{"formula": "monoclinic Ti2Al3", "sg": "C2/m, monoclinic", "xc": "r²SCAN", "mean bond length between the Ti site and its 9 nearest neighbours [Å]": 2.802}